DFT results

formula  symmetry  case  functional  remark  result  lab value
Ca6P3N  R-3  at 300 K  r2SCAN+rVV10  -  κph ∥ a 3.9 W/m-K; lattice thermal conductivity along the b axis 3.9 W/m-K; lattice thermal conductivity along the c axis 3.5 W/m-K  -
MgMnCr4Se8  F-43m  at 600 K  r²SCAN  -  κ_lat 5.3 W/m-K; phonon thermal conductivity of the isotopically pure crystal 5.4 W/m-K; κL at 100 nm grain size 3.2 W/m-K; phonon thermal diffusivity 2.9 mm²/s; heat capacity at constant volume (Cv) 1.87 MJ/(m³ K); anharmonic linewidth/frequency (heat-capacity-weighted, %) 2.0  -
NdRbS2  R-3m  at 300 K  r2SCAN+rVV10  -  κ_lat 3.8 W/m-K; phonon thermal conductivity of the isotopically pure crystal 3.9 W/m-K; κL at 100 nm grain size 2.8 W/m-K; phonon thermal diffusivity 2.8 mm²/s; heat capacity at constant volume (Cv) 1.35 MJ/(m³ K); anharmonic linewidth/frequency (heat-capacity-weighted, %) 1.8  -
Ca3Te2S  P-3m1  at 600 K  r2SCAN+rVV10  -  κph ∥ a 2.2 W/m-K; lattice thermal conductivity along the b axis 2.2 W/m-K; lattice thermal conductivity along the c axis 2.2 W/m-K  -
ZrCoSbO6  P42nm  at 600 K  r2SCAN+U  -  κ_lat 4.3 W/m-K; phonon thermal conductivity of the isotopically pure crystal 4.3 W/m-K; κL at 100 nm grain size 3.5 W/m-K; phonon thermal diffusivity 1.3 mm²/s; heat capacity at constant volume (Cv) 3.31 MJ/(m³ K); anharmonic linewidth/frequency (heat-capacity-weighted, %) 4.5  -
AlSmO3 perovskite  -  at 600 K  r²SCAN  -  κph ∥ a 4.6 W/m-K; lattice thermal conductivity along the b axis 4.2 W/m-K; lattice thermal conductivity along the c axis 5.0 W/m-K  -
CeOs4P12  Im-3  at 300 K  r²SCAN  -  κ_lat 19 W/m-K; phonon thermal conductivity of the isotopically pure crystal 19 W/m-K; κL at 100 nm grain size 7.9 W/m-K; phonon thermal diffusivity 8.4 mm²/s; heat capacity at constant volume (Cv) 2.24 MJ/(m³ K); anharmonic linewidth/frequency (heat-capacity-weighted, %) 0.36  thermal conductivity = 10.5 W/(m K) (filled skutterudite, LaFe4P12 type, 5e+19 carriers per cm³, 298 K, p-type, as-grown)
WGa2MnO8  Cmmm  at 600 K  r2SCAN+U  -  κ_lat 3.8 W/m-K; phonon thermal conductivity of the isotopically pure crystal 3.8 W/m-K; κL at 100 nm grain size 3.4 W/m-K; phonon thermal diffusivity 1.0 mm²/s; heat capacity at constant volume (Cv) 3.70 MJ/(m³ K); anharmonic linewidth/frequency (heat-capacity-weighted, %) 6.4  -
Nb4Ti2Ba7O21  R-3m  at 600 K  r²SCAN  -  κ_lat 2.0 W/m-K; phonon thermal conductivity of the isotopically pure crystal 2.0 W/m-K; κL at 100 nm grain size 1.8 W/m-K; phonon thermal diffusivity 0.71 mm²/s; heat capacity at constant volume (Cv) 2.77 MJ/(m³ K); anharmonic linewidth/frequency (heat-capacity-weighted, %) 5.4  -
Mn2WSe4  P1  at 300 K  r²SCAN  -  κph ∥ a 3.3 W/m-K; lattice thermal conductivity along the b axis 2.9 W/m-K; lattice thermal conductivity along the c axis 2.5 W/m-K  -
Mg2PSe  R3m  at 300 K  r²SCAN  -  κph ∥ a 2.7 W/m-K; lattice thermal conductivity along the b axis 2.7 W/m-K; lattice thermal conductivity along the c axis 2.0 W/m-K  -
In3BiNa4S8  R-3m  at 300 K  r²SCAN  -  κ_lat 1.7 W/m-K; phonon thermal conductivity of the isotopically pure crystal 1.7 W/m-K; κL at 100 nm grain size 1.3 W/m-K; phonon thermal diffusivity 0.92 mm²/s; heat capacity at constant volume (Cv) 1.79 MJ/(m³ K); anharmonic linewidth/frequency (heat-capacity-weighted, %) 4.6  -
InS  Pnnm  at 300 K  r²SCAN  -  κ_lat 6.1 W/m-K; phonon thermal conductivity of the isotopically pure crystal 6.1 W/m-K; κL at 100 nm grain size 3.3 W/m-K; phonon thermal diffusivity 4.0 mm²/s; heat capacity at constant volume (Cv) 1.55 MJ/(m³ K); anharmonic linewidth/frequency (heat-capacity-weighted, %) 1.7  -
CuY2P2O  C2/m  at 300 K  r²SCAN  -  κph ∥ a 3.2 W/m-K; lattice thermal conductivity along the b axis 4.6 W/m-K; lattice thermal conductivity along the c axis 2.9 W/m-K  -
MoLa2O6  I41/acd  at 600 K  r²SCAN  -  κph ∥ a 2.1 W/m-K; lattice thermal conductivity along the b axis 2.1 W/m-K; lattice thermal conductivity along the c axis 1.5 W/m-K  -
SrSO4  P21/c  at 600 K  r²SCAN  -  κ_lat 1.1 W/m-K; phonon thermal conductivity of the isotopically pure crystal 1.1 W/m-K; heat capacity at constant volume (Cv) 2.69 MJ/(m³ K)  -
MoWS4  P-6m2  at 300 K  r2SCAN+rVV10  -  κ_lat 98 W/m-K; phonon thermal conductivity of the isotopically pure crystal 130 W/m-K; κL at 100 nm grain size 29 W/m-K; phonon thermal diffusivity 51 mm²/s; heat capacity at constant volume (Cv) 1.92 MJ/(m³ K); anharmonic linewidth/frequency (heat-capacity-weighted, %) 0.17  -
RhY3O6  R-3  at 600 K  r²SCAN  -  κ_lat 5.8 W/m-K; phonon thermal conductivity of the isotopically pure crystal 5.8 W/m-K; κL at 100 nm grain size 4.0 W/m-K; phonon thermal diffusivity 2.0 mm²/s; heat capacity at constant volume (Cv) 2.85 MJ/(m³ K); anharmonic linewidth/frequency (heat-capacity-weighted, %) 2.5  -
Y4GeTe4  C2/m  at 600 K  r2SCAN+rVV10  -  κ_lat 2.3 W/m-K; phonon thermal conductivity of the isotopically pure crystal 2.3 W/m-K; κL at 100 nm grain size 1.6 W/m-K; phonon thermal diffusivity 1.7 mm²/s; heat capacity at constant volume (Cv) 1.32 MJ/(m³ K); anharmonic linewidth/frequency (heat-capacity-weighted, %) 1.7  -
Fe2CuSr3O8  Pmm2  at 300 K  r2SCAN+U  metallic, and in good metals electrons carry most of the heat; the lattice part leaves out scattering by electrons, so may be too high  κph ∥ a 3.3 W/m-K; lattice thermal conductivity along the b axis 1.7 W/m-K; lattice thermal conductivity along the c axis 2.7 W/m-K  -
NZP-type CsZr2P3O12  -  at 600 K  r²SCAN  -  κ_lat 1.3 W/m-K; phonon thermal conductivity of the isotopically pure crystal 1.3 W/m-K; κL at 100 nm grain size 1.2 W/m-K; phonon thermal diffusivity 0.54 mm²/s; heat capacity at constant volume (Cv) 2.41 MJ/(m³ K); anharmonic linewidth/frequency (heat-capacity-weighted, %) 6.3  -
Ga2MnO4  I-4  at 300 K  r2SCAN+U  -  κph ∥ a 14 W/m-K; lattice thermal conductivity along the b axis 14 W/m-K; lattice thermal conductivity along the c axis 18 W/m-K  -
BaSi6ON8  Imm2  at 300 K  r²SCAN  -  κ_lat 15 W/m-K; phonon thermal conductivity of the isotopically pure crystal 15 W/m-K; κL at 100 nm grain size 10 W/m-K; phonon thermal diffusivity 7.4 mm²/s; heat capacity at constant volume (Cv) 2.00 MJ/(m³ K); anharmonic linewidth/frequency (heat-capacity-weighted, %) 0.67  -
Mn9Zn3O16  P-4m2  at 600 K  r2SCAN+U  -  κ_lat 7.4 W/m-K; phonon thermal conductivity of the isotopically pure crystal 7.4 W/m-K; κL at 100 nm grain size 5.2 W/m-K; phonon thermal diffusivity 2.1 mm²/s; heat capacity at constant volume (Cv) 3.51 MJ/(m³ K); anharmonic linewidth/frequency (heat-capacity-weighted, %) 3.3  -